DFT results

- monoclinic HfO₂ (P2₁/c, #14), carbon substitutional on oxygen, site 4e at 0.43 0.17 0.66: r2SCAN with HSE06 band edges number of unpaired electrons per defect of charge -2 0.00
- ordered MgSe₀.₂S₀.₈ (I4/mmm, #139), magnesium vacancy, site 2a at 0 0 0: r2SCAN with HSE06 band edges number of unpaired electrons per defect of charge -1 1, number of unpaired electrons per defect of charge -2 0.00
- AuPS₄ (P-1, #2), chlorine substitutional on sulfur, site 2i at 0.33 0.97 0.83: r2SCAN+rVV10 with HSE06 band edges number of unpaired electrons per defect of charge +1 0.00, number of unpaired electrons per defect of charge 0 1, number of unpaired electrons per defect of charge -1 0.00
- zircon-type CaCrO₄, chlorine substitutional on oxygen: r2SCAN with HSE06 band edges number of unpaired electrons per defect of charge +1 0.00, number of unpaired electrons per defect of charge 0 1
- CuNbO₃ (copper niobium oxide) (P2₁/c, #14), nitrogen substitutional on oxygen, site 4e at 0.05 0.06 0.81: r2SCAN with HSE06 band edges number of unpaired electrons per defect of charge +1 0.00, number of unpaired electrons per defect of charge 0 1, number of unpaired electrons per defect of charge -1 0.00
- KLaS₂ (potassium lanthanum sulfide) (R-3m, #166), native lanthanum interstitial: r2SCAN+rVV10 with HSE06 band edges (remark: further charges may be stable) number of unpaired electrons per defect of charge +3 0.00, number of unpaired electrons per defect of charge +2 1, number of unpaired electrons per defect of charge -1 0.00
- MgCdTeSe (R3m), Co on Mg's site: r2SCAN+rVV10 with HSE06 band edges number of unpaired electrons per defect of charge 0 3, number of unpaired electrons per defect of charge -1 2
- zinc-blende ZnSe (F-43m, #216), arsenic substitutional on selenium: r2SCAN with HSE06 band edges (remark: further charges may be stable) number of unpaired electrons per defect of charge 0 1, number of unpaired electrons per defect of charge -1 0.00
- Zn2SeS (R3m), interstitial Se: r2SCAN with HSE06 band edges number of unpaired electrons per defect of charge +1 1, number of unpaired electrons per defect of charge 0 0.00
- Sn₅W₈O₂₂ (tin tungsten oxide) (P6₃/m, #176), oxygen vacancy, site 2a at 0 0 0.25: r2SCAN with HSE06 band edges number of unpaired electrons per defect of charge +2 0.00, number of unpaired electrons per defect of charge +1 1, number of unpaired electrons per defect of charge 0 0.00
- YAl7N8 (Cm), Zr on Y's site: r2SCAN with HSE06 band edges (remark: further charges may be stable) number of unpaired electrons per defect of charge +1 0.00, number of unpaired electrons per defect of charge 0 1
- Ba₂B₄Se₁₃ (P2₁/c, #14), chlorine substitutional on selenium, site 4e at 0.46 0.23 0.94: r2SCAN with HSE06 band edges number of unpaired electrons per defect of charge +1 0.00, number of unpaired electrons per defect of charge 0 1, number of unpaired electrons per defect of charge -1 0.00